Calculated properties

Formula; Symmetry; System; Functional; Remark; Result
InY2Ag; P4/mmm; -; PBEsol; -; volume per atom 24.3 Å3/atom
Cs3LiPd2H4; Amm2; -; r²SCAN; without LO-TO splitting; maximum zone-center phonon frequency (no LO-TO splitting) 1748 cm-1
NbRuCu; I4mm; (110) surface, 11.4 Å film; HSE06; doubtful: it includes the strain energy of another functional's geometry; surface energy γ 2.30 J/m²
LaMgSn2; I-42m; -; r²SCAN + SOC; The undoped crystal's own electrons and holes change the coefficient by 10 μV/K or more up to 10²¹ per cm³ at 300 K, up to 10²¹ at 600 K and up to 10²¹ at 900 K, and the second set's often at heavier doping and lower temperature too. Those values hang on the overlap, and on giving electrons and holes the same relaxation time. r2SCAN can close a real gap. HSE06 gives these bands no gap; "intrinsic a-axis conductivity per unit relaxation time (σa/τ) at T = 300 K 64 ×10¹⁸ per Ω m s; intrinsic a-axis conductivity per unit relaxation time (σa/τ) at T = 600 K 67 ×10¹⁸ per Ω m s; intrinsic a-axis conductivity per unit relaxation time (σa/τ) at T = 900 K 70 ×10¹⁸ per Ω m s; intrinsic σ/τ along c at 300 K 40 ×10¹⁸ per Ω m s; intrinsic σ/τ along c at 600 K 41 ×10¹⁸ per Ω m s; intrinsic σ/τ along c at 900 K 42 ×10¹⁸ per Ω m s"
Zn2FeV3O8; R-3m; -; r²SCAN+U; -; "site-resolved magnetic moment (Fe) -3.96 μ_B; site-resolved magnetic moment (V) 1.53 μ_B"
CsCdNpS3; Cmcm; -; r²SCAN+rVV10; -; "Cd–S nearest-neighbor distance 2.48 angstrom; Np–S nearest-neighbor distance 2.84 angstrom; Cs–S nearest-neighbor distance 3.50 angstrom"
CuO; F-43m; +1.2% uniaxial strain along [110]; HSE06; -; "mean density of states in a window of roughly ±0.2 eV centred on EF 0.824 states/eV per atom; average vF 3.950 10⁵ m/s; E(ε) − E(0) 0.212 meV per atom; uniaxial tensile stress (negative in compression) 0.229 GPa"
Pt9InAl2; P4/mmm; -; r²SCAN; -; "modulus of elasticity in shear 82.8 GPa; Young's modulus E 222 GPa; Poisson's ratio (μ) 0.34; volumetric mass density 17.5 g/cm³; bulk modulus of elasticity 236 GPa; elastic anisotropy (universal index) 0.32"
Na3CeTi2Se6; C2/m; -; HSE06; -; computed VBM–CBM gap 1.64 eV
thorium nitride bromide; P4/nmm; bromine vacancy defect (v_Br), in the growth that favours it most; r²SCAN+rVV10 with HSE06 band edges; further charges may be stable; midgap formation energy -0.13 eV
CaNiRuO6; C2; at 300 K; r²SCAN+U; -; "50% thermal conductivity accumulation frequency at 100 nm grain size 81 cm-1; 90% thermal conductivity accumulation frequency at 100 nm grain size 189 cm-1"
kesterite Ag2ZnSiSe4; -; -; G0W0 with spin-orbit coupling; -; computed VBM–CBM gap 2.08 eV
Na2MgMn2O6; C2/m; -; r²SCAN+U; -; E_form -2.19 eV per atom
Fe2NiPd; P4/mmm; (111) surface, Fe2NiPd-terminated, with Fe2NiPd beneath; r²SCAN; -; "local moment on the iron atoms nearest the surface 3.23 μ_B; local moment on the nickel atoms nearest the surface 0.83 μ_B; local moment on the palladium atoms nearest the surface 0.31 μ_B"
P-6m2 NbN(10-12)/Fm-3m Tl2PtCl6(100); -; -; r²SCAN+rVV10; this method failed a lab check: work of separation; interfacial work of separation 3.51 J/m²
La2Pd4AgP3; P-4m2; -; r²SCAN; -; "La-site Vzz 2.32 ×10²¹ V/m²; La quadrupolar asymmetry parameter ηQ 0.01; La quadrupolar coupling constant CQ (absolute value) 11.6 MHz; highest NQR transition frequency for La 2.48 MHz; Ag-site Vzz 6.67 ×10²¹ V/m²; Ag quadrupolar asymmetry parameter ηQ 0.00"
Zr5Mn4Rh; P4/mmm; -; r²SCAN; -; "logarithmic derivative of the magnetic moment with respect to volume 1.01; bulk modulus of elasticity 90.0 GPa"
RuCo2NiRh2Al6; Pmm2; -; MACE-MPA-0 (machine-learned potential); -; "shear sound speed (polycrystalline) 3.846 km s⁻¹; Debye temperature from elastic constants 545.8 K"
Y2Ti2Fe15; R-3m; -; r²SCAN; -; "Fermi-level DOS projected onto Y 4d orbitals (per eV per Y atom) 0.34; Fermi-level DOS projected onto Ti 3d orbitals (per eV per Ti atom) 0.48; Fermi-level DOS projected onto Fe 3d orbitals (per eV per Fe atom) 0.36"
Na3Ni2RuO6; C2/m; -; r²SCAN+U; -; "modulus of elasticity in shear 73.3 GPa; Young's modulus E 183 GPa; Poisson's ratio (μ) 0.25; volumetric mass density 5.06 g/cm³; bulk modulus of elasticity 121 GPa; elastic anisotropy (universal index) 0.23"
PtS2Cl2; C2/m; -; r²SCAN+rVV10; -; "intralayer electron effective mass 0.66 m0; me* (DOS) 3.5 m0; conduction-band effective DOS at 300 K 1.7e+20 per cm³; energy difference between the first and second conduction bands 0.45 eV; mh* 0.63 m0; effective hole mass in the layer plane 0.42 m0"
CuBeSe2; I-42d; -0.5% uniaxial strain along [110]; EV93; -; mean density of states in a window of roughly ±0.2 eV centred on EF 0.701 states/eV per atom
Ti3Fe8Al; P3m1; -; r²SCAN; -; "nearest-neighbour spacing d(Fe–Fe) 2.36 angstrom; Ti–Fe nearest-neighbor distance 2.76 angstrom; Fe–Al nearest-neighbor distance 2.79 angstrom"
Hf3NiCu2Zn3; P-62m; -; r²SCAN; -; "ε2 at 3 eV excluding the intraband (Drude) term 12; ε2 at 5 eV excluding the intraband (Drude) term 7.5"
LaAg2Si2; I4/mmm; (001) surface, ending in 2 Ag over Si; r²SCAN; -; work function φ 3.89 eV
LuCuS2; Pnma; -; r²SCAN; -; bulk modulus B0 80 GPa
P6/mmm ThIr5(0001)/Fm-3m Au(111), fit 2; -; -; r²SCAN+rVV10; -; "interfacial work of separation 3.48 J/m²; shortest interatomic distance across the interface 2.81 angstrom; contact potential difference Φ(ThIr5) − Φ(Au) -0.0141 eV"
Pd3CuAgSb; Pmma; 2 + 2 superlattice; r²SCAN; -; average distance d_avg from Cu to the 12 nearest atoms 2.774 angstrom
AgIrF6; I-4m2; -; r²SCAN; -; largest spin magnetic moment in an atom-centered sphere 0.86 μ_B
ZrTaSe4; P2/m; -; r²SCAN; -; "modulus of elasticity in shear 21 GPa; Young's modulus E 50 GPa"
BaBi2O6; Fddd; -; r²SCAN; -; "average net Bader charge per Ba atom 1.71 e; average net Bader charge per Bi atom 2.57 e; average net Bader charge per O atom -1.14 e"
Ba3Ru2O7; I4/mmm; -; r²SCAN; -; total magnetic moment per atom 0.34 μB/atom